Simulation summary

1. Ce2PdIn8 [P4/mmm]: PBE unit cell volume (Z = 1) 276.8 Å³
2. Sc5Sb [Cmmm]: MACE-MPA-0 (machine-learned potential) unit cell volume 280.6 Å³, number of atoms in the cell 12
3. anduoite (RuAs2): LDA unit cell volume 98.06 Å³, number of formula units Z 2, volume per atom 16.34 Å³
4. LuGdIn2 [Fm-3m]: PBE unit cell volume (Z = 4) 423.4 Å³
5. Zn2SnPbAs4 [Ama2]: PBEsol unit cell volume (32 atoms) 820.9 Å³
6. LaNi3Ge3 [P4/nmm]: r2SCAN unit cell volume 222.3 Å³, number of atoms in the cell 14, volume per atom 15.88 Å³
7. CaLaZn [Cm]: SevenNet-0 (machine-learned potential) (remark: doubtful: it relaxed to a cell whose proportions differ from the given one's by over 8%) unit cell volume (6 atoms) 182.8 Å³
8. Sr2PH [P21/c]: r²SCAN+rVV10 unit cell volume 392.3 Å³, number of formula units Z 4
9. Mg2Zn2SiGeO8 [Imm2]: rigid-ion Morse (force field) unit cell volume 276.8 Å³, number of formula units Z 2, volume per atom 9.885 Å³
10. PbPdNpO6 [P-31c]: r2SCAN unit cell volume 269.1 Å³, number of atoms in the cell 18
11. InSnSe3 [R-3]: r²SCAN+rVV10 unit cell volume (hexagonal axes) 815.1 Å³, number of formula units Z 6, volume per atom 27.17 Å³
12. beta-brass (CuZn) [Pm-3m]: r2SCAN unit cell volume (Z = 1) 24.86 Å³
13. CdZnSb4 [P212121]: r2SCAN unit cell volume 803.3 Å³, number of formula units Z 4
14. Cu4Co8Sn3Si [R-3m]: PBEsol unit cell volume (hexagonal axes) 576.8 Å³, number of formula units Z 3
15. RbTlAu2I4 [I222]: r²SCAN+rVV10 unit cell volume (16 atoms) 608.6 Å³
16. KV2S2O [P4/mmm]: r²SCAN+D3(BJ)-ATM unit cell volume (Z = 1) 106.6 Å³